Computed values

1. FeTaP2Cl2 (space group P-6m2): DFT-PBE (remark: another spin order may be lower) total magnetic moment per formula unit 0.57 μB